Calculated properties

| formula | symmetry | theory | remark | unit-cell volume [Å³] | number of formula units Z |
|---|---|---|---|---|---|
| MoSSe | P-3m1 | GFN1-xTB (tight binding) | doubtful: it relaxed to a cell whose proportions differ from the given one's by over 8% | 114.7 | 2 |